Calculated properties

crystal & space group & theory & result \\
\hline
C1 Sc1 Zr1 & P2$_1$/c & DFT (r2SCAN) & ⟨V$_{Bader}$⟩(Sc) 12.6 Å^3; ⟨V$_{Bader}$⟩(Zr) 22.8 Å^3; ⟨V$_{Bader}$⟩(C) 16.9 Å^3 \\
Cr5 V6 W1 & Cmmm & DFT (r2SCAN) & ⟨V$_{Bader}$⟩(V) 11.2 Å^3; ⟨V$_{Bader}$⟩(W) 19.9 Å^3; ⟨V$_{Bader}$⟩(Cr) 13.7 Å^3 \\